First-principles data

r2SCAN+rVV10 run on triclinic SbICl₆ (space group P1̄) finished: volume of the conventional unit cell = 252.5 Å³, number of atoms in the cell = 8
MACE-MPA-0 (machine-learned potential) run on orthorhombic Ir₂Ni (space group Immm) finished: unit cell volume = 80.24 Å³, number of atoms in the cell = 6, volume per atom = 13.37 Å³
r²SCAN run on ZnIn2SnN4 (space group Pm) finished: cell volume V = 116.7 Å³, number of atoms in the cell = 8, volume per atom = 14.59 Å³
r2SCAN+D3(BJ) run on orthorhombic MoNbS₄ (space group Pmmn) finished: cell volume V = 224.1 Å³, number of atoms in the cell = 12
GGA-PBEsol run on cubic Li₃TeH (space group Pm3̄m) finished: cell volume V (Z = 1) = 71.33 Å³, volume per atom = 14.27 Å³
GGA-PBE run on rhombohedral Zn₅STe₄ (space group R3m) finished: cell volume (hexagonal axes, 30 atoms) = 828.2 Å³
r²SCAN run on tetragonal CaHfAu₂ (space group P4/mmm) finished: unit cell volume = 86.38 Å³, number of atoms in the cell = 4
r²SCAN run on orthorhombic RuAl₂ (space group Pnma) finished: volume of the unit cell = 166.2 Å³, number of atoms in the cell = 12
GGA-PBE run on TiN finished: unit cell volume = 76.79 Å³, number of formula units Z = 4
LDA run on Pt (space group Cmcm) finished: volume of the unit cell = 59.25 Å³, number of atoms in the cell = 4
PBE+U run on triclinic Na₄Cr₆TlO₁₂ (space group P1̄) finished: unit cell volume = 269.6 Å³, number of formula units Z = 1
r²SCAN run on orthorhombic ScCuGa₂ (space group Cmcm) finished: unit cell volume = 262.4 Å³, number of atoms in the cell = 16
vdW-DF3-opt2 run on orthorhombic KNbO₃ (space group Amm2) finished: volume of the unit cell = 130.0 Å³, number of atoms in the cell = 10
LDA run on monoclinic Sr₄ICl₇ (space group Pm) finished: cell volume V = 297.7 Å³, number of atoms in the cell = 12, volume per atom = 24.81 Å³
r²SCAN run on trigonal AgYTe₂ (space group P3m1) finished: unit cell volume = 127.7 Å³, number of formula units Z = 1
TM run on rock-salt TiC (space group Fm-3m) finished: unit cell volume = 80.78 Å³, number of atoms in the cell = 8
GGA-PBE run on cubic HfNiSi (space group F4̄3m) finished: cell volume V = 195.4 Å³, number of atoms in the cell = 12
GGA-PBEsol run on rhombohedral MgGeN₂ (space group R3m) finished: unit-cell volume (hexagonal axes) = 143.8 Å³, number of atoms in the cell = 12, volume per atom = 11.98 Å³
HSEsol run on tetragonal V₃Al (space group P4/mmm) finished: cell volume (4 atoms) = 52.70 Å³, volume per atom = 13.18 Å³
r²SCAN run on tetragonal Y₂MnCoSi₂ (space group P4̄m2) finished: unit cell volume (Z = 1) = 110.3 Å³, volume per atom = 18.38 Å³
GGA-PBEsol run on orthorhombic K₂PtS₂ (space group Immm) finished: cell volume = 236.1 Å³, number of atoms in the cell = 10, volume per atom = 23.61 Å³
GGA-PBEsol run on rock-salt HfC (space group Fm-3m) finished: unit cell volume = 97.67 Å³, number of atoms in the cell = 8
r2SCAN+rVV10 run on orthorhombic NaLiCaBr₄ (space group Imma) finished: unit-cell volume = 796.6 Å³, number of atoms in the cell = 28
r²SCAN run on orthorhombic Si₃GeSn₂ (space group Imm2) finished: unit cell volume = 301.4 Å³, number of atoms in the cell = 12